We ran PBE on Ni in Fm-3m and found that its unit cell volume (4 atoms) is 43.29 Å³.
We ran r2SCAN+D3(BJ) on 1T-Sc2CCl2 and found that its unit cell volume (5 atoms) is 90.01 Å³ and its volume per atom is 18.00 Å³.